Task: estimate the harmonic phonons in HSE06 (as a correction to r2SCAN's) result for Sc2TiO5 (space group Cmcm, #63) (element: O).
Answer: ratio of the lowest phonon gap's upper edge to its lower (1 if there is no gap) by HSE06 1, zero-point energy by HSE06 72.2 meV per atom, vibrational entropy at 298 K by HSE06 129.6 J/(mol K), harmonic heat capacity at 298 K by HSE06 148.0 J/(mol K), mean frequency of O's phonons by HSE06 439 cm⁻¹ and mean force constant of O by HSE06 215 N/m